Computed values

Crystal  Symmetry  Method  Result
monoclinic PbCd2ZnF8  P2/m, No. 10  r²SCAN  NN Zn–F separation 2.03 Å; NN Cd–F separation 2.21 Å; NN Pb–F separation 2.39 Å
rhombohedral Ti6GeN  R-3m, No. 166  r²SCAN  NN Ti–N separation 2.05 Å; NN Ti–Ge separation 2.76 Å
orthorhombic ScMg2Ir  Cmcm, No. 63  r²SCAN  NN Sc–Ir separation 2.68 Å; NN Mg–Ir separation 2.74 Å
orthorhombic Ba3MgSi2  Ibam, No. 72  r²SCAN  NN Mg–Si separation 2.88 Å; NN Ba–Si separation 3.28 Å
hexagonal Th6RuTe2  P-62m, No. 189  r2SCAN+rVV10  NN Th–Ru separation 2.87 Å; NN Th–Te separation 3.26 Å
monoclinic KCuTiSeS2  P21/m, No. 11  r²SCAN  NN Cu–S separation 2.25 Å; NN Cu–Se separation 2.43 Å; NN Ti–S separation 2.47 Å; NN K–S separation 3.15 Å
orthorhombic Nb2Co3Ru3  Pmmm, No. 47  r²SCAN  NN Co–Ru separation 2.63 Å; NN Nb–Co separation 2.65 Å; NN Nb–Ru separation 2.65 Å
tetragonal La15YMg4  P4/mmm, No. 123  r²SCAN  shortest La–La bond length 3.62 Å; NN La–Mg separation 3.64 Å; NN La–Y separation 3.66 Å
orthorhombic NiScAlO4  Imma, No. 74  r2SCAN+U  NN Al–O separation 1.80 Å; NN Ni–O separation 2.08 Å; NN Sc–O separation 2.09 Å
monoclinic NiMn2Te3  P21/m, No. 11  r2SCAN+rVV10  NN Ni–Te separation 2.53 Å; NN Mn–Te separation 2.67 Å; NN Ni–Mn separation 2.67 Å
hexagonal PrPdAl  P-62m, No. 189  r²SCAN  NN Pd–Al separation 2.68 Å; NN Pr–Pd separation 3.04 Å
K2NaAlO3  Cmme  r²SCAN  NN Al–O separation 1.76 Å; NN Na–O separation 2.33 Å; NN K–O separation 2.71 Å
triclinic C6HCl4NO2  P-1, No. 2  r2SCAN+rVV10  NN C–H separation 1.08 Å; NN O–N separation 1.22 Å; shortest C–C bond length 1.39 Å; NN C–Cl separation 1.71 Å
Ag3ZnCl6  Cmc21  r²SCAN  NN Zn–Cl separation 2.23 Å; NN Ag–Cl separation 2.47 Å
Heusler ScAu2In  -  r²SCAN  NN Au–In separation 2.92 Å; NN Sc–Au separation 2.92 Å
KGaGeSe3  Cmcm  r2SCAN+rVV10  NN Ga–Se separation 2.36 Å; NN Ge–Se separation 2.80 Å; NN K–Se separation 3.33 Å
Ba3Cr2PuO9  P-3m1  r2SCAN+U  NN Cr–O separation 1.98 Å; NN Pu–O separation 2.06 Å; NN Ba–O separation 2.77 Å
orthorhombic Co2Ni  Cmcm, No. 63  r²SCAN  shortest Co–Co bond length 2.43 Å; shortest Ni–Ni bond length 2.43 Å
SrRh2As2  P21/c  r²SCAN  NN Rh–As separation 2.39 Å; NN Sr–As separation 3.19 Å
HfTi3Nb  P-1  r²SCAN  shortest Nb–Nb bond length 2.69 Å; shortest Ti–Ti bond length 2.74 Å; NN Hf–Ti separation 2.89 Å
triclinic C10H13IO5S  P-1, No. 2  r2SCAN+rVV10  NN C–H separation 1.08 Å; NN C–O separation 1.22 Å; shortest C–C bond length 1.38 Å; NN O–S separation 1.52 Å; NN O–I separation 1.80 Å
monoclinic Ti4Mn2Zn3C3  C2/c, No. 15  r²SCAN  NN Mn–C separation 2.04 Å; NN Ti–C separation 2.08 Å; shortest Zn–Zn bond length 2.63 Å
rhombohedral K5AtCl4  R-3m, No. 166  r2SCAN+rVV10  NN K–Cl separation 3.14 Å; NN K–At separation 3.50 Å
tetragonal SrPtIn3  I4mm, No. 107  r²SCAN  NN Pt–In separation 2.64 Å; NN Sr–In separation 3.51 Å
tetragonal HfZrAl2  P4/mmm, No. 123  r²SCAN  NN Hf–Al separation 2.96 Å; NN Zr–Al separation 3.00 Å
AgInF4  Cmmm  r²SCAN  NN In–F separation 2.02 Å; NN Ag–F separation 2.40 Å
hexagonal Zr5GaSn3  P63/mcm, No. 193  r²SCAN  NN Zr–Ga separation 2.73 Å; shortest Zr–Zr bond length 2.95 Å; NN Zr–Sn separation 2.99 Å
hexagonal TlPuO2(CO3)  P63/mmc, No. 194  r²SCAN  NN C–O separation 1.28 Å; NN Pu–O separation 1.80 Å; NN Tl–O separation 3.07 Å
monoclinic KEu4S5  C2/m, No. 12  r2SCAN+rVV10  NN Eu–S separation 2.84 Å; NN K–S separation 3.07 Å
tetragonal Mn2RuIr  P4/mmm, No. 123  r²SCAN  NN Mn–Ir separation 2.64 Å; NN Mn–Ru separation 2.64 Å
orthorhombic BaAu4Si  Cmcm, No. 63  r²SCAN  NN Au–Si separation 2.52 Å; NN Ba–Au separation 3.21 Å
CdPa2O6  Immm  r²SCAN  NN Pa–O separation 2.23 Å; NN Cd–O separation 2.40 Å